Calculated properties

Formula & Symmetry & Theory & Result \\
\hline
Zn3FeTa2N6 & P21 & DFT (r2SCAN) & magnetic moment per formula unit 0.00 μB \\
monoclinic La$_{2}$CrO$_{2}$Br$_{4}$ & #4 & r²SCAN+U & total spin moment 0.00 μB/formula unit \\